DFT results

orthorhombic Ga$_{2}$AlFe$_{3}$Gd$_{3}$ (No. 38) / DFT (r2SCAN) (remark: doubtful: it includes the strain energy of another functional's geometry) / E$_{f}$ -0.06 eV per atom